DFT results

Formula  Symmetry  Functional  Superconducting gap variation across the Fermi surface (r2SCAN, SOC-corrected where applicable) [%]  r2SCAN London penetration depth λL in the clean limit, including any SOC correction [nm]  Intrinsic coherence length ξ0 (r²SCAN, SOC-corrected where applicable) [nm]  λ × mean-squared phonon energy from r2SCAN (SOC correction included, if any) [meV²]  Logarithmic average phonon frequency ω_log in r2SCAN, including any spin-orbit correction [meV]
Nb2S  C2/m  r²SCAN  43  94  68  319  19.6